First-principles data

trigonal Ge₂SiTe₃ (P3m1) by r2SCAN+rVV10 => G-modulus 32 GPa, Young's modulus 75 GPa
monoclinic Ca₂GaNSn (P2₁/m) by DFT-HSE06 => calculated bandgap energy 0.00 eV
hexagonal NiSi₂Zr₆ (P6̄2m) by DFT-r2SCAN => elastic stiffness C11 215 GPa, elastic stiffness C12 79.5 GPa, elastic stiffness C13 94.9 GPa, elastic stiffness C33 174 GPa, elastic stiffness C44 69.1 GPa
monoclinic Pd₅S₂ (C2/c) by DFT-r2SCAN => imaginary part of the interband dielectric function at 3 eV 11, imaginary part of the interband dielectric function at 5 eV 5.4